Computed values

Formula & Space group & Case & Theory & Remark & Result \\
\hline
Ba-Mg-Pt compound BaMg$_{3}$Pt$_{2}$ & C2/m, no. 12 & - & r²SCAN & - & E$_{form}$ -0.72 eV/atom \\
ordered Sc$_{2}$Te$_{2.5}$S$_{0.5}$ & C2/m, no. 12 & - & r2SCAN+rVV10 & - & F$_{vib}$ including zero-point energy at 50 K 26 meV/atom; F$_{vib}$ including zero-point energy at 100 K 21 meV/atom; F$_{vib}$ including zero-point energy at 200 K -2 meV/atom; F$_{vib}$ including zero-point energy at 298 K -36 meV/atom; F$_{vib}$ including zero-point energy at 600 K -185 meV/atom; F$_{vib}$ including zero-point energy at 1000 K -441 meV/atom \\
Zr-Al-Sn compound Zr$_{5}$Al$_{2}$Sn & I4/mcm, no. 140 & - & r²SCAN & - & volume scaling exponent of the magnetic moment 5.97; bulk modulus (K) 103 GPa \\
Ca2NCl & R-3m & holes & r2SCAN+SOC & The holes are so heavy that they may hop rather than move in bands, which the calculation assumes & maximum S²σ/τ at 300 K 30 ×10¹⁰ W/(m K² s); maximum S²σ/τ at 600 K 29 ×10¹⁰ W/(m K² s); maximum S²σ/τ at 900 K 30 ×10¹⁰ W/(m K² s) \\